We ran DFT-r2SCAN on CrB-type LaGa in Cmcm and found that its V_zz at the La nucleus is -1.62 ×10²¹ V/m², its La-site field-gradient asymmetry parameter is 0.85, its size of the La NMR quadrupolar coupling C_Q is 8.07 MHz, its maximum lanthanum nuclear quadrupole resonance (NQR) frequency is 1.60 MHz, its V_zz at the Ga nucleus is -2.66 ×10²¹ V/m² and its Ga-site field-gradient asymmetry parameter is 0.80. We ran HSE12s on V12Cu3Ni in I4/mmm and found that its average volume per atom is 12.6 Å3/atom. We ran r2SCAN+rVV10 on plumboselite (Pb3O2(SeO3)) in Cmc21 and found that its one-dimensional r.m.s. amplitude of vibration of lead atoms at 298 K is 0.110 angstrom, its one-dimensional r.m.s. amplitude of vibration of selenium atoms at 298 K is 0.099 angstrom and its one-dimensional r.m.s. amplitude of vibration of oxygen atoms at 298 K is 0.127 angstrom. We ran DFT-PBEsol on La2Co4Ge3As in Amm2 and found that its average volume per atom is 16.6 Å3/atom. We ran DFT-r2SCAN on Ti4CN3 in Pm-3m (remark: without LO-TO splitting) and found that its maximum zone-center phonon frequency (no LO-TO splitting) is 618 cm^-1. When holes in LiLaGe2 in Pnma is calculated with r2SCAN + SOC (remark: The undoped crystal's own electrons and holes change the coefficient by 10 μV/K or more up to 10²¹ per cm³ at 300 K, up to 10²¹ at 600 K and up to 10²¹ at 900 K, and the second set's often at heavier doping and lower temperature too. Those values, of which some even have their sign reversed, hang on the overlap, and on giving electrons and holes the same relaxation time. r2SCAN can close a real gap. HSE06 gives these bands no gap), the thermoelectric power at 300 K and a carrier density of 1e+18 cm⁻³ is 5 μV K⁻¹, the thermoelectric power at 300 K and a carrier density of 1e+19 cm⁻³ is 5 μV K⁻¹, the thermoelectric power at 300 K and a carrier density of 1e+20 cm⁻³ is 6 μV K⁻¹ and the thermoelectric power at 300 K and a carrier density of 1e+21 cm⁻³ is 6 μV K⁻¹. When a-SiO2/largely crystalline HfO2 with a layer of (B,Sc)O_x, B:Sc = 50:50, at 10.9×10¹⁴ cations/cm² is calculated with r2SCAN with HSE06's opening (remark: a learned potential made the glass; this method failed its lab check), the calculated slab band-gap energy is 5.115 eV. When C12H11N3O3 in P-1 is calculated with r2SCAN+rVV10, the energy above hull (E_hull) is 323 meV atom⁻¹, the cohesive energy per atom is 4.98 eV per atom and the crystal density is 1.55 g/cm³. We ran DFT-r2SCAN on Ba8Sr2Ag in C2/m and found that its elastic tensor component C46 is -0.4 GPa. When Ni2HfGe in Cmcm is calculated with DFT-r2SCAN, the elastic tensor component C11 is 242 GPa, the elastic tensor component C12 is 167 GPa, the elastic tensor component C13 is 163 GPa, the elastic tensor component C22 is 281 GPa, the elastic tensor component C23 is 78.5 GPa and the elastic tensor component C33 is 289 GPa. We ran DFT-r2SCAN on FeMo6Se8 in P1 and found that its hole eff. mass (17° from c) is 1.2 m0, its hole effective mass at 17° from the normal to the ac plane is 3.3 m0 and its valence-band hole effective mass at an angle of 5° to the reciprocal axis a* is 5.5 m0. We ran DFT-HSE06 on ordered Cd0.5Zn0.5Se(001) in P-4m2 (terminated by a half-occupied layer of Zn over Se, from the bulk band edges) and found that its E_vac − E_VBM is 5.97 eV. We ran r2SCAN+U on YCrWO6 in P-31c and found that its average Bader charge of Y is 2.35 e, its average Bader charge of Cr is 1.88 e, its average Bader charge of W is 3.23 e and its average Bader charge of O is -1.24 e. We ran DFT-r2SCAN on SrLaNpO6 in P-31c and found that its energy above hull (E_hull) is 129 meV atom⁻¹, its cohesive energy per atom is 6.12 eV per atom, its crystal density is 6.32 g/cm³ and its ΔE_f with SOC is -3.156 eV per atom. We ran DFT-r2SCAN on Pt5AuZn2 in Pbam and found that its plasma frequency ω_p is 4.51 eV, its v_F,rms is 3.84 ×10⁵ m/s, its λ × ρ_0 is 10.5 ×10⁻¹⁶ Ω m², its lowest Drude plasma frequency is 4.09 eV, its highest plasma frequency ω_p in any direction is 4.80 eV and its ρλ product along the best axis is 9.38 ×10⁻¹⁶ Ω m². When LiNdGe in P-62m is calculated with r2SCAN + SOC (remark: The undoped crystal's own electrons and holes change the coefficient by 10 μV/K or more up to 10²⁰ per cm³ at 300 K, up to 10²⁰ at 600 K and up to 10²¹ at 900 K, and the second set's often at heavier doping and lower temperature too. Those values, of which some even have their sign reversed, hang on the overlap, and on giving electrons and holes the same relaxation time. r2SCAN can close a real gap. In the DFT code and without spin-orbit coupling, HSE06 gives these bands no gap), the Seebeck coefficient S of the undoped material at 300 K is -53 μV K⁻¹, the Seebeck coefficient S of the undoped material at 600 K is -43 μV K⁻¹ and the Seebeck coefficient S of the undoped material at 900 K is -30 μV K⁻¹. We ran DFT-HSE06 on eight-layer shifted hexagonal perovskite Ba8CoNb6O24 and found that its largest sphere-integrated Co moment magnitude is 2.66 Bohr magnetons. When In3Se2S2 in C2/m is calculated with r2SCAN+rVV10, the centre of gravity of the occupied S 3p states with respect to the Fermi energy is -4.17 eV. When anti-ReO3 Cu3N (+3.6% [001]/[110] shear strain) is calculated with DFT-PBEsol, the energy difference ΔE with respect to the unstrained lattice is 1.031 meV atom⁻¹ and the shearing stress (τ) is 0.704 GPa. When Nd3CoP2 in Pnma is calculated with PBEsol+DMFT at 600 K with a fixed double counting (remark: 4f levels left out), the proportion of states on the magnetic ions at the poorer edge of the DMFT band gap, defined as 0 if the gap is absent or set by a broad band is 0.00 %. When KPbF3 in Pmmn is calculated with DFT (LDA) (remark: doubtful), the hole eff. mass (directional harmonic avg.) is 2.394 m0. When Zr2TiNi2Pd2As4 in Pm is calculated with r2SCAN + SOC (remark: The undoped crystal's own electrons and holes change the coefficient by 10 μV/K or more up to 10²⁰ per cm³ at 300 K, up to 10²¹ at 600 K and up to 10²¹ at 900 K, and the second set's often at heavier doping and lower temperature too. Those values, of which some even have their sign reversed, hang on the overlap, and on giving electrons and holes the same relaxation time. r2SCAN can close a real gap. HSE06 gives these bands no gap), the undoped σ/τ along the least conducting axis at 300 K is 7.6 ×10¹⁸ per Ω m s, the undoped σ/τ along the least conducting axis at 600 K is 11 ×10¹⁸ per Ω m s and the undoped σ/τ along the least conducting axis at 900 K is 13 ×10¹⁸ per Ω m s. When NbZn in P21/m (on the lattice of MoZn) is calculated with PBEsol+DMFT, the largest persistent d-electron local moment in the paramagnet is 0.142 Bohr magnetons, the max. d-shell μ_inst is 1.749 Bohr magnetons and the effective mass enhancement is 1.099. We ran DFT-r2SCAN on Mo5Si3 in P63/mcm and found that its real permittivity ε′ at 633 nm is 4.2 and its ε_2 at 633 nm is 21. When Pnma MoO3(100) on F-43m GaN(110) is calculated with r2SCAN+rVV10 with HSE06 band edges, the hole barrier from the film into the substrate is -2.32 eV and the electron barrier from the substrate into the film is -2.12 eV. When ZrNb2Mn in P4/mmm (+1.5% uniaxial strain along [110]) is calculated with revTPSS, the calculated band gap is 0.00 eV. We ran r2SCAN+rVV10 on C9H12O3S in P21 and found that its closest H–O contact distance is 0.98 angstrom, its closest C–H contact distance is 1.08 angstrom, its closest C–O contact distance is 1.22 angstrom, its nearest-neighbour spacing d(C–C) is 1.37 angstrom and its closest C–S contact distance is 1.72 angstrom. We ran DFT-r2SCAN on CaLaO(BO3) in Pnma and found that its electron effective mass is 0.65 m0. We ran r2SCAN + SOC on electrons as charge carriers in CaSn2Se3 in Immm (remark: The undoped crystal's own electrons and holes change the coefficient by 10 μV/K or more up to 10¹⁸ per cm³ at 600 K and up to 10¹⁹ at 900 K, and the second set's often at heavier doping and lower temperature too. Those values hang on the gap, and on giving electrons and holes the same relaxation time. r2SCAN usually makes a gap too narrow. HSE06 gives these bands a gap of 0.72 eV) and found that its largest ratio of power factor to scattering time at 300 K with a thermopower of at least 100 μV/K in magnitude is 14 ×10¹⁰ W/(m K² s). We ran DFT-HSE06 on SrLaZnNbO6 in P1 (on the lattice of BaLaZnNbO6) and found that its calculated smallest valence-to-conduction band gap at the same k-point is 5.117 eV. When Hf4Co2NiPt in Pm (1 + 1 superlattice) is calculated with N12, the electronic density of states near the Fermi level (within about 0.4 eV) is 0.730 states/eV per atom. We ran DFT-r2SCAN on Sc2Mg2Pd3 in R-3m and found that its Sc 3d projected DOS at the Fermi level (states/eV per Sc atom) is 0.97 and its Pd 4d projected DOS at the Fermi level (states/eV per Pd atom) is 0.10.